[r2SCAN+rVV10] C15H10ClFO in P-1, triclinic: magnitude of e²qQ/h at the Cl site = 68.3 MHz, highest-frequency Cl NQR line = 34.3 MHz, electric field gradient Vzz at F = 27.0 ×10²¹ V/m², F quadrupolar asymmetry parameter ηQ = 0.21
[r²SCAN] VCoPd6 in P4/mmm, tetragonal: magnitude of e²qQ/h at the Co site = 47.9 MHz, highest-frequency Co NQR line = 10.3 MHz
[r²SCAN] Ti2CoRh in P4/mmm, tetragonal: magnitude of e²qQ/h at the Co site = 16.0 MHz, highest-frequency Co NQR line = 3.43 MHz, electric field gradient Vzz at Rh = -2.80 ×10²¹ V/m², Rh quadrupolar asymmetry parameter ηQ = 0.00
[r2SCAN+U] Ca2CrF6 in P42/mnm, tetragonal: magnitude of e²qQ/h at the Cr site = 38.9 MHz, highest-frequency Cr NQR line = 19.6 MHz
[r2SCAN+rVV10] NaCaPaS4 in Imma, orthorhombic: magnitude of e²qQ/h at the Ca site = 1.47 MHz, highest-frequency Ca NQR line = 0.294 MHz, electric field gradient Vzz at Pa = 26.7 ×10²¹ V/m², Pa quadrupolar asymmetry parameter ηQ = 0.72
[r2SCAN+rVV10] RbGd2Ag3Te5 in Cmcm, orthorhombic: magnitude of e²qQ/h at the Gd site = 166 MHz, highest-frequency Gd NQR line = 85.5 MHz
[r2SCAN+rVV10] C9H9ClCuN5 in P-1, triclinic: magnitude of e²qQ/h at the Cl site = 18.2 MHz, highest-frequency Cl NQR line = 9.18 MHz
[r²SCAN] Ba2Ag4InGe3 in P-4m2, tetragonal: magnitude of e²qQ/h at the In site = 165 MHz, highest-frequency In NQR line = 27.5 MHz
[r2SCAN+U] BiNiO3 in R-3: magnitude of e²qQ/h at the Ni site = 0.242 MHz, highest-frequency Ni NQR line = 0.121 MHz, electric field gradient Vzz at O = -5.68 ×10²¹ V/m², O quadrupolar asymmetry parameter ηQ = 0.71, magnitude of e²qQ/h at the O site = 3.51 MHz, highest-frequency O NQR line = 0.975 MHz
[r²SCAN] LaCu2AlS4 in I222, orthorhombic: magnitude of e²qQ/h at the Cu site = 41.0 MHz, highest-frequency Cu NQR line = 21.7 MHz, electric field gradient Vzz at Al = 0.132 ×10²¹ V/m², Al quadrupolar asymmetry parameter ηQ = 0.58, magnitude of e²qQ/h at the Al site = 0.469 MHz, highest-frequency Al NQR line = 0.133 MHz
[r²SCAN] Ba2LaF6 in Immm, orthorhombic: magnitude of e²qQ/h at the La site = 13.7 MHz, highest-frequency La NQR line = 2.91 MHz
[r²SCAN] SrPd2Sb in Pna21, orthorhombic: magnitude of e²qQ/h at the Sb site = 186 MHz, highest-frequency Sb NQR line = 53.9 MHz
[r2SCAN+rVV10] NaLiSnBr4 in Imma: magnitude of e²qQ/h at the Li site = 0.045 MHz, highest-frequency Li NQR line = 0.025 MHz, electric field gradient Vzz at Sn = -3.46 ×10²¹ V/m², Sn quadrupolar asymmetry parameter ηQ = 0.07
[r²SCAN] Na2Ca4ZrNbSi4O17F in P21, monoclinic: magnitude of e²qQ/h at the Nb site = 53.7 MHz, highest-frequency Nb NQR line = 8.77 MHz, electric field gradient Vzz at F = 1.00 ×10²¹ V/m², F quadrupolar asymmetry parameter ηQ = 0.45
[r²SCAN] YZrCu2Ga2 in P-6m2, hexagonal: magnitude of e²qQ/h at the Ga site = 40.6 MHz, highest-frequency Ga NQR line = 20.3 MHz
[r²SCAN] Sc3Mg2Pt3 in P63/mcm: magnitude of e²qQ/h at the Mg site = 0.329 MHz, highest-frequency Mg NQR line = 0.099 MHz